Calculated properties

Within DFT (r2SCAN), Cu₂B₂SeS₃ [C2] is found to have a TDDFT absorption depth at 30.4 nm of 51.0 nm, a TDDFT absorption depth at 58.4 nm of 11.2 nm, a 30.4 nm reflectivity calculated with time-dependent DFT of 0.44 % and a 58.4 nm reflectivity calculated with time-dependent DFT of 17.9 %.